DFT results

ZrCuNS (R-3m), temperature: 300 K / r2SCAN / grain-interior phonon thermal conductivity parallel to a at 100 nm grain size 3.0 W/m-K / b-axis κph within one 100 nm crystallite 3.0 W/m-K / c-axis κph within one 100 nm crystallite 1.6 W/m-K
TiMnBi₂O₆ (R3), temperature: 300 K / r²SCAN+U / grain-interior phonon thermal conductivity parallel to a at 100 nm grain size 2.0 W/m-K / b-axis κph within one 100 nm crystallite 2.0 W/m-K / c-axis κph within one 100 nm crystallite 1.6 W/m-K
Rh2O3(II)-type In₂O₃, temperature: 600 K / r2SCAN / grain-interior phonon thermal conductivity parallel to a at 100 nm grain size 3.9 W/m-K / b-axis κph within one 100 nm crystallite 3.9 W/m-K / c-axis κph within one 100 nm crystallite 3.8 W/m-K
SnAl₂Ga₃La₃O₁₄ (P321), temperature: 300 K / r2SCAN / grain-interior phonon thermal conductivity parallel to a at 100 nm grain size 1.1 W/m-K / b-axis κph within one 100 nm crystallite 1.1 W/m-K / c-axis κph within one 100 nm crystallite 1.8 W/m-K
SnCdSbAs (Cc), temperature: 600 K / r²SCAN+rVV10 / grain-interior phonon thermal conductivity parallel to a at 100 nm grain size 1.3 W/m-K / b-axis κph within one 100 nm crystallite 1.2 W/m-K / c-axis κph within one 100 nm crystallite 1.2 W/m-K
VMnMgF₆ (P4₂nm), temperature: 300 K / r²SCAN+U / grain-interior phonon thermal conductivity parallel to a at 100 nm grain size 5.7 W/m-K / b-axis κph within one 100 nm crystallite 5.7 W/m-K / c-axis κph within one 100 nm crystallite 6.5 W/m-K
Ca2HfZrO6 (P21/c), at 300 K / r2SCAN / grain-interior phonon thermal conductivity parallel to a at 100 nm grain size 3.2 W/m-K / b-axis κph within one 100 nm crystallite 2.9 W/m-K / c-axis κph within one 100 nm crystallite 3.5 W/m-K
ZnBa₂SbN (P2₁/m), temperature: 300 K / r²SCAN+rVV10 / grain-interior phonon thermal conductivity parallel to a at 100 nm grain size 1.4 W/m-K / b-axis κph within one 100 nm crystallite 2.4 W/m-K / c-axis κph within one 100 nm crystallite 1.1 W/m-K
Sr3P3N7 (P2/c), at 600 K / r2SCAN / grain-interior phonon thermal conductivity parallel to a at 100 nm grain size 2.2 W/m-K / b-axis κph within one 100 nm crystallite 1.2 W/m-K / c-axis κph within one 100 nm crystallite 3.3 W/m-K
GdLa₇O₁₂ (I2₁2₁2₁), temperature: 300 K / r2SCAN / grain-interior phonon thermal conductivity parallel to a at 100 nm grain size 3.4 W/m-K / b-axis κph within one 100 nm crystallite 3.3 W/m-K / c-axis κph within one 100 nm crystallite 3.2 W/m-K
PtGeSe4 (C2/m), at 300 K / r²SCAN+rVV10 / grain-interior phonon thermal conductivity parallel to a at 100 nm grain size 1.2 W/m-K / b-axis κph within one 100 nm crystallite 13 W/m-K / c-axis κph within one 100 nm crystallite 11 W/m-K
SnGeMoO₆ (P4₂nm), temperature: 300 K / r2SCAN / grain-interior phonon thermal conductivity parallel to a at 100 nm grain size 7.4 W/m-K / b-axis κph within one 100 nm crystallite 7.4 W/m-K / c-axis κph within one 100 nm crystallite 7.7 W/m-K
Pt₆Si₅ (P2₁/m), temperature: 600 K / r2SCAN (remark: metallic, and in good metals electrons carry most of the heat; by PBEsol, their part is 17 W/(m K) at 300 K; the lattice part leaves out scattering by electrons, so may be too high) / grain-interior phonon thermal conductivity parallel to a at 100 nm grain size 0.98 W/m-K / b-axis κph within one 100 nm crystallite 1.0 W/m-K / c-axis κph within one 100 nm crystallite 0.95 W/m-K
NiCoTe₂O₆ (C2), temperature: 300 K / r²SCAN+U / grain-interior phonon thermal conductivity parallel to a at 100 nm grain size 2.5 W/m-K / b-axis κph within one 100 nm crystallite 1.2 W/m-K / c-axis κph within one 100 nm crystallite 2.0 W/m-K
SnCdSbP (I2₁2₁2₁), temperature: 300 K / r²SCAN+rVV10 / grain-interior phonon thermal conductivity parallel to a at 100 nm grain size 2.4 W/m-K / b-axis κph within one 100 nm crystallite 2.9 W/m-K / c-axis κph within one 100 nm crystallite 2.0 W/m-K
Sc₂Se₃ (C2/c), temperature: 600 K / r2SCAN / grain-interior phonon thermal conductivity parallel to a at 100 nm grain size 1.3 W/m-K / b-axis κph within one 100 nm crystallite 1.4 W/m-K / c-axis κph within one 100 nm crystallite 1.7 W/m-K
Gd3ONSe2 (C2/m), at 600 K / r2SCAN / grain-interior phonon thermal conductivity parallel to a at 100 nm grain size 1.3 W/m-K / b-axis κph within one 100 nm crystallite 2.3 W/m-K / c-axis κph within one 100 nm crystallite 1.1 W/m-K
InPdF₆ (P-1), temperature: 300 K / r2SCAN / grain-interior phonon thermal conductivity parallel to a at 100 nm grain size 3.5 W/m-K / b-axis κph within one 100 nm crystallite 4.4 W/m-K / c-axis κph within one 100 nm crystallite 5.2 W/m-K
Co2P2O7 (P21/c), at 300 K / r²SCAN+U / grain-interior phonon thermal conductivity parallel to a at 100 nm grain size 1.5 W/m-K / b-axis κph within one 100 nm crystallite 1.6 W/m-K / c-axis κph within one 100 nm crystallite 1.4 W/m-K
NbO₂ (I4₁/a), temperature: 300 K / r2SCAN / grain-interior phonon thermal conductivity parallel to a at 100 nm grain size 5.1 W/m-K / b-axis κph within one 100 nm crystallite 5.1 W/m-K / c-axis κph within one 100 nm crystallite 7.1 W/m-K
AuSbTe (C2/c), temperature: 300 K / r²SCAN+rVV10 / grain-interior phonon thermal conductivity parallel to a at 100 nm grain size 1.9 W/m-K / b-axis κph within one 100 nm crystallite 0.93 W/m-K / c-axis κph within one 100 nm crystallite 1.8 W/m-K
HfCaSi₂O₇ (C2), temperature: 600 K / r2SCAN / grain-interior phonon thermal conductivity parallel to a at 100 nm grain size 1.8 W/m-K / b-axis κph within one 100 nm crystallite 1.4 W/m-K / c-axis κph within one 100 nm crystallite 1.9 W/m-K
TbTlP₂Se₆ (P2₁), temperature: 600 K / r²SCAN+rVV10 / grain-interior phonon thermal conductivity parallel to a at 100 nm grain size 0.38 W/m-K / b-axis κph within one 100 nm crystallite 0.42 W/m-K / c-axis κph within one 100 nm crystallite 0.26 W/m-K
K2Mn(SeO3)2 (R-3m), at 300 K / r²SCAN+U / grain-interior phonon thermal conductivity parallel to a at 100 nm grain size 1.6 W/m-K / b-axis κph within one 100 nm crystallite 1.6 W/m-K / c-axis κph within one 100 nm crystallite 0.81 W/m-K